DFT results

We ran r2SCAN+rVV10 on hexagonal La₃AuGeSe₇ (P6₃, hexagonal) and found that its phonon contribution to the entropy (T = 50 K) is 68 J/(mol K), its phonon contribution to the entropy (T = 100 K) is 190 J/(mol K), its phonon contribution to the entropy (T = 200 K) is 365 J/(mol K), its phonon contribution to the entropy (T = 298 K) is 478 J/(mol K), its phonon contribution to the entropy (T = 600 K) is 682 J/(mol K) and its phonon contribution to the entropy (T = 1000 K) is 834 J/(mol K). We ran r2SCAN+rVV10 on cubic Cs₂SeCl₆ (Fm3̄m, cubic) and found that its phonon contribution to the entropy (T = 50 K) is 64.8 J/(mol K), its phonon contribution to the entropy (T = 100 K) is 155.7 J/(mol K), its phonon contribution to the entropy (T = 200 K) is 284.4 J/(mol K), its phonon contribution to the entropy (T = 298 K) is 368.1 J/(mol K), its phonon contribution to the entropy (T = 600 K) is 522.0 J/(mol K) and its phonon contribution to the entropy (T = 1000 K) is 635.4 J/(mol K).